We ran PET-MAD-S 1.6 (machine-learned potential) on Ag5Al (space group Cmmm) and found that its cell volume V is 203.7 Å³ and its number of formula units Z is 2. We ran r2SCAN on CdHgO2 (space group R-3m) and found that its cell volume V (hexagonal axes) is 199.7 Å³ and its number of formula units Z is 3. When zinc-blende SiGe (space group F-43m) is calculated with PBEsol, the cell volume V (8 atoms) is 171.9 Å³. We ran AM05 on CsKLiSb (space group P21/m) and found that its cell volume V (Z = 2) is 310.0 Å³. We ran PBE on Au2Sb (space group P4/nmm) and found that its cell volume V is 129.1 Å³, its number of atoms in the cell is 6 and its volume per atom is 21.52 Å³. When GeSi2O6 (space group C222) is calculated with PBE, the cell volume V is 267.2 Å³ and the number of formula units Z is 2. We ran SevenNet-l3i5+D3(BJ) (machine-learned potential) on RbMgAgTe2 (space group I-4m2) and found that its cell volume V is 307.5 Å³, its number of formula units Z is 2 and its volume per atom is 30.75 Å³. When TaN (space group P-62m) is calculated with r2SCAN, the cell volume V (Z = 3) is 68.16 Å³ and the volume per atom is 11.36 Å³. When AlGaN2 (space group P3m1) is calculated with PBE, the cell volume V is 44.80 Å³ and the number of formula units Z is 1. When RuRhAl2 (space group P4/mmm) is calculated with r2SCAN, the cell volume V (Z = 1) is 52.76 Å³. We ran r2SCAN on Heusler Ni2MnSb (space group Fm-3m) and found that its cell volume V (Z = 4) is 219.2 Å³. We ran PBE+U on Pd2NiF6 (space group Cmce) and found that its cell volume V (36 atoms) is 509.4 Å³. When FeCo2Pt3 (space group Cm) is calculated with EAM (force field) (remark: doubtful), the cell volume V (12 atoms) is 156.5 Å³. When Hf2MnIr (space group I4/mmm) is calculated with PBEsol, the cell volume V (8 atoms) is 128.8 Å³ and the volume per atom is 16.10 Å³. We ran PBE on Sr2F3Cl (space group R3m) and found that its cell volume V (hexagonal axes) is 372.9 Å³, its number of formula units Z is 3 and its volume per atom is 20.72 Å³. When Na2Al2Po3Te (space group Fmm2) is calculated with r2SCAN, the cell volume V (Z = 4) is 1001 Å³ and the volume per atom is 31.27 Å³. When Ge3Si (space group P-4m2) is calculated with LDA, the cell volume V (4 atoms) is 84.77 Å³. We ran r²SCAN+U on Tl4FeF6 (space group P4/mnc) and found that its cell volume V is 440.4 Å³ and its number of atoms in the cell is 22. When V3Re2F15 (space group C2) is calculated with r²SCAN+U, the cell volume V is 620.0 Å³ and the number of formula units Z is 2. We ran SCAN+rVV10 on LuZnAl (space group Imma) and found that its cell volume V (Z = 4) is 215.2 Å³. When Hf2CSi (space group Imm2) is calculated with MACE-MPA-0 (machine-learned potential), the cell volume V is 114.1 Å³ and the number of formula units Z is 2. We ran HSE06+D3 on CsGe2Br5 (space group Cm) and found that its cell volume V (Z = 2) is 523.0 Å³ and its volume per atom is 32.69 Å³. We ran CHGNet 0.3.0 (machine-learned potential) on CoNi2Sn6 (space group I4/mmm) and found that its cell volume V is 362.2 Å³ and its number of formula units Z is 2. When Sn2GeSi (space group Pm) is calculated with PET-OMAD-S (machine-learned potential), the cell volume V is 219.9 Å³ and the number of atoms in the cell is 8.